Computed values

Q: What does DFT-r2SCAN give for La4PdN [C2/c]?
A: The states at the Fermi level per eV per atom of its element (La 5d) is 1.11, the states at the Fermi level per eV per atom of its element (La 4f) is 0.11, the states at the Fermi level per eV per atom of its element (Pd 4d) is 0.18 and the states at the Fermi level per eV per atom of its element (N 2p) is 0.12.

Q: What does DFT-r2SCAN give for AlNiV₃ [P2₁/m]?
A: The bulk modulus is 161 GPa.

Q: What does r²SCAN+U give for Ta₂MnO₆ [Pbcn]?
A: The percent change of axes for 1 percent of volume (a) is 0.31, the percent change of axes for 1 percent of volume (b) is 0.44 and the percent change of axes for 1 percent of volume (c) is 0.25.

Task: estimate the TASK result for CdMgSn₂Pb₂S₆ [C2] (remark: doubtful).
Answer: mean electron effective mass 0.37 m_e

Task: estimate the r²SCAN+rVV10 result for Sc₂LaTe₄ [Pnma].
Answer: net magnetic moment 0.00 μB/atom

Q: What does r²SCAN+rVV10 with HSE06 band edges give for the BaS(100)/HgCdTe₂(001) [zincblende (100)] interface?
A: The valence offset (film less substrate) is -1.19 eV and the conduction offset (film less substrate) is 1.44 eV.

Task: estimate the DFT (LDA) result for ZrPd5Zn [P4/mmm].
Answer: volume 15.3 Å³/atom

Task: estimate the DFT-r2SCAN result for K3Sr2AmO6 [C2/m].
Answer: net magnetic moment 0.33 μB/atom

Task: estimate the HSE06 + spin-orbit coupling result for electrons in the conduction band of InPS₄ [I-4].
Answer: Seebeck coefficient at 300 K (doping 1e+18 per cm³) -397 μV/K, Seebeck coefficient at 300 K (doping 1e+19 per cm³) -215 μV/K, Seebeck coefficient at 300 K (doping 1e+20 per cm³) -120 μV/K and Seebeck coefficient at 300 K (doping 1e+21 per cm³) -59 μV/K

Q: What does r²SCAN with HSE06 band edges give for interstitial Sr in Ruddlesden–Popper Ti₂Sr₃O₇ [I4/mmm] (at the allowed chemical potentials that minimize its formation energy) (remark: further charges may be stable)?
A: The formation energy with Fermi level at valence band top (charge +2) is -3.04 eV, the formation energy with Fermi level at valence band top (charge +1) is 0.39 eV and the formation energy with Fermi level at valence band top (charge 0) is 3.83 eV.

Task: estimate the DFT-r2SCAN result for vaterite CaCO₃ [C2/c].
Answer: shear modulus 25.5 GPa, Young's modulus 68.4 GPa, Poisson ratio 0.34, density 2.66 g/cm³, hydrostatic bulk modulus 66.7 GPa and universal anisotropy index 0.61
Experiment gives CaCO3 (R-3c) a Young's modulus of 88.3 GPa (polycrystal, 298 K, pressed powder compact, extrapolated to zero porosity, four-point beam flexure). Experiment gives CaCO3 (calcite, R-3c) a shear modulus of 32 GPa (isotropic polycrystal average), a Poisson's ratio of 0.316 and a bulk modulus of 70.2 GPa (isotropic average, wave velocity). Experiment gives CaCO3 (phase not stated) a density of 2700 kg/m³ (biological mineral).

Q: What does DFT-r2SCAN give for La2CoPt3As4 [P-4m2]?
A: The net magnetic moment is 0.15 μB/atom.

Q: What does HSE06 + spin-orbit coupling give for electrons in the conduction band of NbNaO₂ [P6₃/mmc]?
A: The highest power factor over relaxation time (300 K) is 27 ×10¹⁰ W/(m K² s), the highest power factor over relaxation time (600 K) is 63 ×10¹⁰ W/(m K² s) and the highest power factor over relaxation time (900 K) is 92 ×10¹⁰ W/(m K² s).

Task: estimate the r²SCAN shifted to the HSE06 gap result for KSc(SeO3)2 [P63mc].
Answer: onset of direct absorption at 1 per μm 6.08 eV, theoretical onset above band gap 0.26 eV, onset of direct absorption at 10 per μm 6.23 eV, direct absorption at 589 nm 0.00 per μm and efficiency of an ideal solar cell 0.5 μm thick by direct absorption 0.0 %

Q: What does r²SCAN with HSE06 band edges give for a N-on-O substitution in Hf₄CaSr₃O₁₂ [Pm] (Wyckoff site 2c, atomic coordinates 0.71, 0.29, 0.69) (remark: further charges may be stable)?
A: The unpaired electrons (charge +3) is 2, the unpaired electrons (charge +2) is 1, the unpaired electrons (charge 0) is 1 and the unpaired electrons (charge -1) is 0.00.

Task: estimate the r²SCAN+U result for ZnNiAu2O6 [C2/c].
Answer: sizes of spin moments (with spin-orbit coupling, Ni) 1.39 μB and net spin moment (with spin-orbit coupling) 0.07 μB per formula unit